First-principles data

formula	symmetry	theory	result
TiW₂CrN₄	P3m1	DFT-PBEsol	cell volume 150.9 Å³; number of formula units Z 2; volume per atom 9.433 Å³
Ti₆NiAl	Pm3̄	DFT-PBEsol	unit cell volume 122.1 Å³; number of formula units Z 1; volume per atom 15.26 Å³
Bi4I3Br	Cm	PBE+D3(BJ)	cell volume (16 atoms) 616.6 Å³
KAu₅	P6/mmm	DFT-r2SCAN	unit-cell volume (Z = 1) 128.2 Å³
L12 Pd₃Pt	-	DFT-PBE	volume of the unit cell 61.32 Å³; number of formula units Z 1
NbSeS	Pnma	r2SCAN+rVV10	volume of the conventional unit cell 253.4 Å³; number of atoms in the cell 12
AgCuBr6	P312	PET-MAD-S 1.6 (machine-learned potential)	cell volume V (8 atoms) 208.9 Å³
Ag₂SiS₃	Cc	r2SCAN+rVV10	cell volume (Z = 4) 484.6 Å³; volume per atom 20.19 Å³